Q: What does hybrid DFT (HSE06) give for a (100)-oriented surface of ordered Cd$_{0.2}$Zn$_{0.8}$Te$_{0.8}$Se$_{0.2}$ (Imm2) (terminated by CdZn$_4$Te$_4$Se over CdZn$_4$Te$_4$Se, from the bulk band edges)?
A: The surface ionization energy is 5.7 eV.

Q: What does hybrid DFT (HSE06) give for a (101)-oriented surface of calcium cobalt nitride CaCoN (P4$_2$/mmc) (terminated by a half layer of Co over Ca, from the bulk band edges)?
A: The surface ionization energy is 2.7 eV.

Task: estimate the hybrid DFT (HSE06) result for the (110) surface of Zn3BeTe4 (I-42m) (ending in Te over 2 Zn, from the bulk band edges).
Answer: surface ionization energy 5.6 eV

Q: What does hybrid DFT (HSE06) give for the (001) surface of Er(SeO3)Cl (Pnma) (ending in OCl over Se, from the bulk band edges) (remark: 4f levels left out)?
A: The surface ionization energy is 8.5 eV.

Q: What does DFT (r2SCAN) give for a (110)-oriented surface of alpha-PbO2-type SnO$_2$ (Pbcn)?
A: The surface ionization energy is 7.5 eV.
In the lab, SnO2 (P42/mnm) shows a surface ionisation energy of 7.9 eV.

Task: estimate the DFT (PBEsol) result for the (010) surface of Ga3Al2P4Sb (Cm) (3.9 Å film).
Answer: surface ionization energy 5.5 eV

Task: estimate the hybrid DFT (HSE06) result for a (001)-oriented surface of MgSr$_2$TeO$_6$ (C2/m) (terminated by a half layer of Mg over O, from the bulk band edges).
Answer: surface ionization energy 5.3 eV

Q: What does r2SCAN+rVV10 give for a (100)-oriented surface of WBa$_4$N$_4$Cl$_2$ (P2$_1$/m) (terminated by Ba over N, from the bulk band edges)?
A: The surface ionization energy is 3.1 eV.

Q: What does DFT (r2SCAN) give for a (10-10)-oriented surface of magnesium cadmium zinc selenide MgCdZnSe$_3$ (P6$_3$mc) (3.6 Å slab)?
A: The surface ionization energy is 5.9 eV.

Q: What does DFT (r2SCAN) give for the (110) surface of KGd(CO3)2 (Pmc21)?
A: The surface ionization energy is 5.3 eV.

Task: estimate the hybrid DFT (HSE06) result for a (001)-oriented surface of calcium ferrite-type In$_2$SrO$_4$ (terminated by O over O and Sr, from the bulk band edges).
Answer: surface ionization energy 6.7 eV

Task: estimate the r2SCAN+rVV10 result for a (010)-oriented surface of barium tin sulfide BaSn$_2$S$_5$ (Pccn) (terminated by a half layer of BaS over S, from the bulk band edges).
Answer: surface ionization energy 5.5 eV

Q: What does hybrid DFT (HSE06) give for the (010) surface of wurtzite-stannite Cu2CdGeS4 (Pmn21) (ending in 2 S over 2 Cu, from the bulk band edges)?
A: The surface ionization energy is 5.8 eV.

Task: estimate the hybrid DFT (HSE06) result for a (0001)-oriented surface of Zr$_7$Cs$_3$BCl$_{20}$ (R-3c) (terminated by 5 Cl (out of ZrCl$_{12}$) over 3 Zr, Cs$_3$BCl$_6$, Cl, 3 Zr and ZrCl$_{12}$, from the bulk band edges).
Answer: surface ionization energy 5.7 eV

Task: estimate the hybrid DFT (HSE06) result for the (110) surface of KGdW2O8 (C2/c) (ending in 3 O over W2O2, from the bulk band edges).
Answer: surface ionization energy 7.1 eV

Task: estimate the optB88-vdW result for a (001)-oriented surface of indium manganese iodide InMnI$_3$ (C2/m) (10.6 Å slab) (remark: not the ground state).
Answer: surface ionization energy 5.5 eV

Task: estimate the r2SCAN+U result for a (110)-oriented surface of sodium titanium chloride Na$_2$TiCl$_4$ (Pbam) (terminated by Na over Cl, from the bulk band edges).
Answer: surface ionization energy 4.2 eV

Task: estimate the DFT (r2SCAN) result for a (010)-oriented surface of SmKP$_4$O$_{12}$ (C2/c) (terminated by 2 O over 2 O, from the bulk band edges) (remark: 4f levels left out).
Answer: surface ionization energy 7.9 eV

Task: estimate the r2SCAN+rVV10 result for the (-111) surface of BaSb2F12 (P-1) (ending in F over half a plane of F, F, Sb, F, 2 F and Ba, from the bulk band edges).
Answer: surface ionization energy 10.8 eV

Q: What does DFT (r2SCAN) give for a (0001)-oriented surface of rubidium zirconium fluoride Rb$_2$ZrF$_6$ (P-3m1) (terminated by Rb over 3 F, from the bulk band edges)?
A: The surface ionization energy is 8.5 eV.

Task: estimate the hybrid DFT (HSE06) result for a (010)-oriented surface of HgCu$_2$SiTe$_3$S (Cm) (terminated by CuTe over HgSiTeS, from the bulk band edges).
Answer: surface ionization energy 5.5 eV

Task: estimate the DFT (r2SCAN) result for a (110)-oriented surface of calcium magnesium boride CaMgB$_{14}$ (Imma) (terminated by a half layer of Mg over 2 B, from the bulk band edges).
Answer: surface ionization energy 5.0 eV

Task: estimate the DFT (r2SCAN) result for a (110)-oriented surface of calcium tantalum nitride Ca$_2$TaN$_3$ (Cmc2$_1$) (terminated by N over CaTaN, from the bulk band edges).
Answer: surface ionization energy 4.1 eV

Task: estimate the DFT (r2SCAN) result for the (110) surface of chalcopyrite MgSiN2 (I-42d).
Answer: surface ionization energy 5.5 eV

Q: What does DFT (r2SCAN) give for a (110)-oriented surface of c-Zr$_3$N$_4$ (I-43d) (terminated by a half layer of Zr over ZrN, from the bulk band edges)?
A: The surface ionization energy is 2.9 eV.

Q: What does hybrid DFT (HSE06) give for a (10-1)-oriented surface of Ca$_6$Te$_5$Se (C2/m) (terminated by Ca over Ca$_4$Te$_5$Se, from the bulk band edges)?
A: The surface ionization energy is 4.9 eV.

Q: What does r2SCAN+rVV10 give for a (011)-oriented surface of ordered AuI$_{1.5}$Cl$_{0.5}$ (P-1)?
A: The surface ionization energy is 6.0 eV.

Q: What does DFT (r2SCAN) give for a (010)-oriented surface of BaTe$_2$O$_6$ (Cmcm) (terminated by Ba over O and 4 O, from the bulk band edges)?
A: The surface ionization energy is 3.3 eV.

Q: What does DFT (r2SCAN) give for a (010)-oriented surface of SnO$_5$S (C2/c) (terminated by 2 O over S, 2 O, O and 2 Sn, from the bulk band edges)?
A: The surface ionization energy is 11.1 eV.

Q: What does DFT (r2SCAN) give for a (20-1)-oriented surface of Zn$_2$K$_2$Si$_8$O$_{19}$ (C2) (terminated by O over Zn and O, from the bulk band edges)?
A: The surface ionization energy is 7.9 eV.

Q: What does r2SCAN+rVV10 give for the (10-1) surface of BaSrCa2Te4 (P2/m) (ending in Te over SrCa, from the bulk band edges)?
A: The surface ionization energy is 4.8 eV.

Q: What does hybrid DFT (HSE06) give for a (100)-oriented surface of cadmium arsenide CdAs$_2$ (I4$_1$22) (terminated by 2 As over As, from the bulk band edges)?
A: The surface ionization energy is 5.5 eV.